Computed values

Task: estimate the r2SCAN meta-GGA result for Hf4RhGa (I422).
Answer: DOS at the Fermi level (SOC included) 0.57 per eV per atom

Task: estimate the r2SCAN meta-GGA result for YRh3B2 (P6/mmm).
Answer: λ 0.72, partial λ of the lowest three phonon branches relative to λ_tot 55 %, critical temperature for superconductivity 4.0 K, Tc^aniso 5.0 K, McMillan superconducting critical temperature 4.6 K and superconducting transition temperature from the Allen–Dynes formula 4.8 K